Calculated properties

r²SCAN+rVV10 run on SnTaSe4 (space group No. 15) finished: distance to the convex hull = 112 meV atom⁻¹, cohesive energy Ec = 4.35 eV per atom, DOS at the Fermi level = 0.19 per eV per atom, bare Sommerfeld coefficient = 2.70 mJ/(mol K²), crystal density = 6.40 g/cm^3, energy of formation including the spin-orbit interaction = -0.576 eV per atom
r2SCAN meta-GGA run on Ti3PtC (space group No. 74) finished: distance to the convex hull = 0.0 meV atom⁻¹, cohesive energy Ec = 6.41 eV per atom, DOS at the Fermi level = 0.33 per eV per atom, bare Sommerfeld coefficient = 3.90 mJ/(mol K²), crystal density = 8.21 g/cm^3, energy of formation including the spin-orbit interaction = -0.941 eV per atom
r2SCAN meta-GGA run on LaHfGa (space group No. 129) finished: distance to the convex hull = 82 meV atom⁻¹, cohesive energy Ec = 4.78 eV per atom, DOS at the Fermi level = 0.82 per eV per atom, bare Sommerfeld coefficient = 5.76 mJ/(mol K²), crystal density = 8.23 g/cm^3, energy of formation including the spin-orbit interaction = -0.402 eV per atom
r2SCAN meta-GGA run on Ta6NiSn2 (space group No. 189) finished: distance to the convex hull = 95 meV atom⁻¹, cohesive energy Ec = 6.59 eV per atom, DOS at the Fermi level = 0.51 per eV per atom, bare Sommerfeld coefficient = 10.71 mJ/(mol K²), crystal density = 14.13 g/cm^3, energy of formation including the spin-orbit interaction = -0.055 eV per atom
r2SCAN meta-GGA run on In2Sn7 (space group No. 162) finished: distance to the convex hull = 184 meV atom⁻¹, cohesive energy Ec = 2.89 eV per atom, DOS at the Fermi level = 0.48 per eV per atom, bare Sommerfeld coefficient = 10.17 mJ/(mol K²), crystal density = 7.20 g/cm^3, energy of formation including the spin-orbit interaction = 0.189 eV per atom
r2SCAN meta-GGA run on HfTi2Pd (space group P4mm) finished: distance to the convex hull = 55 meV atom⁻¹, cohesive energy Ec = 5.27 eV per atom, DOS at the Fermi level = 0.91 per eV per atom, bare Sommerfeld coefficient = 8.60 mJ/(mol K²), crystal density = 9.08 g/cm^3, energy of formation including the spin-orbit interaction = -0.311 eV per atom
r2SCAN meta-GGA run on La2IrCu3 (space group Fmmm) finished: distance to the convex hull = 35 meV atom⁻¹, cohesive energy Ec = 4.79 eV per atom, DOS at the Fermi level = 0.57 per eV per atom, bare Sommerfeld coefficient = 7.98 mJ/(mol K²), crystal density = 8.77 g/cm^3, energy of formation including the spin-orbit interaction = -0.342 eV per atom
r2SCAN meta-GGA run on Pt8As (space group No. 139) finished: distance to the convex hull = 99 meV atom⁻¹, cohesive energy Ec = 5.37 eV per atom, DOS at the Fermi level = 1.03 per eV per atom, bare Sommerfeld coefficient = 21.96 mJ/(mol K²), crystal density = 19.6 g/cm^3, energy of formation including the spin-orbit interaction = 0.013 eV per atom
r2SCAN meta-GGA run on HfTi2AlC (space group No. 123) finished: distance to the convex hull = 51 meV atom⁻¹, cohesive energy Ec = 6.01 eV per atom, DOS at the Fermi level = 0.68 per eV per atom, bare Sommerfeld coefficient = 8.00 mJ/(mol K²), crystal density = 6.70 g/cm^3, energy of formation including the spin-orbit interaction = -0.623 eV per atom
r2SCAN meta-GGA run on Sc2NiAs2 (space group P63/mmc) finished: distance to the convex hull = 34 meV atom⁻¹, cohesive energy Ec = 4.95 eV per atom, DOS at the Fermi level = 0.25 per eV per atom, bare Sommerfeld coefficient = 2.90 mJ/(mol K²), crystal density = 5.58 g/cm^3
r2SCAN meta-GGA run on BaMg2Ru2O7 (space group No. 139) finished: distance to the convex hull = 68 meV atom⁻¹, cohesive energy Ec = 5.24 eV per atom, DOS at the Fermi level = 0.15 per eV per atom, bare Sommerfeld coefficient = 4.3 mJ/(mol K²), crystal density = 6.05 g/cm^3
r2SCAN meta-GGA run on LaIrP2 (space group No. 166) finished: distance to the convex hull = 78 meV atom⁻¹, cohesive energy Ec = 5.67 eV per atom, DOS at the Fermi level = 0.007 per eV per atom, bare Sommerfeld coefficient = 0.064 mJ/(mol K²), crystal density = 8.72 g/cm^3, energy of formation including the spin-orbit interaction = -1.210 eV per atom